Calculated properties

Q: What does rVV10 give for Zr3S3Se2Te in Cm (+1.5% biaxial strain in the (001) plane)?
A: The lowest optical phonon at the zone centre (negative if imaginary) is 53.18 cm⁻¹.

Q: What does HSE give for BaHfPb2O6 in P4mm?
A: The lowest optical phonon at the zone centre (negative if imaginary) is -94.82 cm⁻¹.